Calculated properties

r2SCAN+rVV10 shifted to the HSE06 gap predicts that ErInSnCl6 [P312] has a refractive index at 589 nm (across c) of 2.04 and a refractive index at 589 nm (along c) of 1.98.